DFT results

Cd2SnSiAs4 (space group Fmm2) was studied in PET-OMAD-S (machine-learned potential), where its total-energy difference E − E(ordered I-4) equals 33.20 meV per atom.